Computed values

r2SCAN with HSE06 band edges run on cubic ordered Cd₀.₂₅Zn₀.₇₅Se in P4̄3m, Cd-on-Zn antisite (CdZn), optimal growth conditions for forming the defect finished: defect formation energy at the valence band maximum (q = 0) = 0.04 eV
r2SCAN run on Ir2FeAl in P4/mmm finished: absolute local spin moment on Ir including SOC = 0.52 μB, absolute local spin moment on Fe including SOC = 3.40 μB, net spin moment μS from a spin-orbit calculation = 4.40 μB per formula unit
r2SCAN run on cubic BaScO₃ in Pm3̄m finished: Curie transition temperature = 323 K, molecular-field ordering temperature = 437 K, Curie–Weiss temperature = 437 K, magnon bandwidth = 1140 meV
r2SCAN run on rhombohedral Sr₂YPd₉ in R3̄m finished: 4d-projected local density of states at the Fermi level per eV per strontium atom = 0.12, 4d-projected local density of states at the Fermi level per eV per yttrium atom = 0.23, 4d-projected local density of states at the Fermi level per eV per palladium atom = 0.58
r2SCAN run on monoclinic Mg₂Cu₃Ge₂ in C2/m finished: average Bader volume of Mg = 6.2 Å^3, average Bader volume of Cu = 16.5 Å^3, average Bader volume of Ge = 23.4 Å^3
r2SCAN run on tetragonal CoPt₄ in I4/mmm finished: B0 = 254 GPa
r2SCAN+rVV10 run on monoclinic LiTlSnBr₄ in P2₁/m, 119Sn Mössbauer spectrum finished: Sn isomer shift δ (vs. CaSnO₃ or SnO₂) = 4.10 mm/s, ΔEQ(Sn) = -0.71 mm/s, electric field gradient Vzz at Sn = 8.11 ×10²¹ V/m², EFG asymmetry parameter η at the Sn site = 0.55
r2SCAN run on tetragonal silver thioarsenate in I4̄2m finished: percentage lattice strain Δa/a at 1% volume dilatation = 0.33, percent change in lattice parameter c per 1% change in volume = 0.34
PBEsol+DMFT run on hexagonal ScMnSnN in P6̄m2 finished: largest screened d-shell local moment in the paramagnetic phase = 3.850 μB, largest equal-time local magnetic moment of any d shell = 3.967 μB
HSE06 run on tetragonal CsNaTe in P4/nmm, F-for-Te substitution (FTe) finished: (1+/0) thermodynamic transition level above the valence band edge = 2.27 eV, (1+/0) thermodynamic transition level below the conduction band edge = 0.63 eV
r2SCAN+U run on FeNb2O6 in Pbcn finished: E_form = -2.72 eV/atom
r2SCAN+U run on orthorhombic Zn₃Fe₁₄O₂₄ in Imm2 finished: B0 = 164 GPa
WC run on tetragonal LaPd₆Sb in P4/mmm finished: density of states within about 0.2 eV of the Fermi energy = 0.321 states/eV per atom
r2SCAN run on Li2Cu4S3 in C2/m finished: non-SOC r2SCAN band gap = 0.31 eV
r2SCAN run on tetragonal HfMn₃Pt₁₂ in P4/mmm finished: shear modulus G = 94.2 GPa, modulus of elasticity in tension = 249 GPa, Poisson's ratio = 0.32, mass density = 18.3 g cm⁻³, bulk modulus (K) = 231 GPa, A^U = 0.36
r2SCAN+rVV10 run on Hg2InBi5 in Cm finished: elastic constant C44 = 5.9 GPa, elastic constant C55 = 7.8 GPa
r2SCAN+rVV10 run on In3AlAs4 in P-43m finished: m*_DOS (electrons) = 0.056 m_0, NC (300 K) = 3.3e+17 per cm³, gap to the next-higher conduction band = 1.07 eV, hole effective mass = 0.51 m_0, hole DOS mass mdh = 2.0 m_0, effective density of states for holes at T = 300 K = 7.2e+19 per cm³
r2SCAN run on trigonal Ba₂ZnH₆ in P3̄m1, +2.4% (0001) biaxial strain, out-of-plane dimension fixed finished: wavenumber of the lowest-lying optical phonon at the Brillouin zone centre (negative if imaginary) = 93.47 1/cm, direction-averaged optical dielectric constant = 5.133, n_avg (long-wavelength limit, mean over directions) = 2.266
r2SCAN run on cubic Sc₁₁Ir₄ in Fm3̄m finished: B0 = 107 GPa
r2SCAN run on orthorhombic CeIrSb in Pnma finished: average Bader charge of Ce = 1.51 e, average Bader charge of Ir = -1.39 e, average Bader charge of Sb = -0.12 e
r2SCAN run on WO3 in Pbcm (remark: has imaginary modes; without LO-TO splitting) finished: top zone-centre optical mode = 1059 1/cm
r2SCAN run on orthorhombic CaYCuSe₃ in Cmcm finished: energy above the ground-state hull = 0.0 meV/atom, E_coh per atom = 4.68 eV/atom, mass density = 5.10 g cm⁻³
r2SCAN run on orthorhombic La₃Pt₄Si₄ in Immm finished: 5d-projected local density of states at the Fermi level per eV per lanthanum atom = 0.79, 4f-projected local density of states at the Fermi level per eV per lanthanum atom = 0.083, 5d-projected local density of states at the Fermi level per eV per platinum atom = 0.34, 3p-projected local density of states at the Fermi level per eV per silicon atom = 0.44
HSE06 run on tetragonal BiNiTaO₆ in P4₂nm finished: calculated smallest direct band-gap energy Eg,dir = 2.67 eV, calculated fundamental gap including spin–orbit effects = 2.64 eV
r2SCAN run on tetragonal FeCoPt in I4mm finished: d ln μ/d ln V of the magnetic moment μ = 0.27, bulk modulus (K) = 213 GPa
MACE-MPA-0 (machine-learned potential) run on tetragonal Ag₃CuAl₄ in P4/mmm finished: G_VRH = 18.20 GPa, Young's modulus (Voigt–Reuss–Hill average) = 51.06 GPa, second-order elastic constant C11 = 123.9 GPa, second-order elastic constant C12 = 70.88 GPa, second-order elastic constant C13 = 74.59 GPa, second-order elastic constant C33 = 100.9 GPa
r2SCAN+rVV10 run on triclinic Sr(ClO₄)₂·4H₂O in P1̄ finished: elastic constant C44 = 11.8 GPa, elastic constant C55 = 8.5 GPa, elastic constant C66 = 11.4 GPa, elastic constant C14 = 0.6 GPa, elastic constant C15 = -1.0 GPa, elastic constant C16 = 0.4 GPa
HSE06 with spin–orbit coupling run on ZnO/Mg₀.₂₅Cd₀.₁₈₇₅Zn₀.₅₆₂₅O heterojunction, pseudomorphic on ZnO(101̄0) (remark: this method failed a lab check: barrier for holes) finished: valence band offset ΔEv (positive if lower in the second layer) = 0.201 eV
r2SCAN+rVV10 run on triclinic C₁₂H₁₀Cl₃N₂Sb in P1̄, (001) surface, Cl termination above H₂Cl finished: γ_surf = 0.12 J/m²
HSE06 run on CuAu-I ordered In₀.₅Ga₀.₅As in P4̄m2, C–Zn defect pair (CAs–ZnGa), ordered alloy phase finished: association energy for Fermi level at the valence band maximum (energy cost of separating the pair) = -0.40 eV, association energy for Fermi level in the middle of the gap (energy cost of separating the pair) = -0.40 eV, association energy for Fermi level at the conduction band minimum (energy cost of separating the pair) = -0.40 eV, association energy for neutral pair from neutral constituents (energy cost of separating the pair) = -0.40 eV
r2SCAN run on tetragonal Ti₂NiPtCu₂Al₂ in P4̄m2 finished: size of the Ni NMR quadrupolar coupling CQ = 1.84 MHz, highest zero-field quadrupole resonance frequency of the Ni nuclei = 0.921 MHz, electric field gradient Vzz at Al = 0.19 ×10²¹ V/m², size of the Al NMR quadrupolar coupling CQ = 0.679 MHz, highest zero-field quadrupole resonance frequency of the Al nuclei = 0.203 MHz
r2SCAN run on monoclinic LaMg₃Pd in P2₁/m finished: optical dielectric constant (real part, 633 nm) = -12, ε″(633 nm) = 16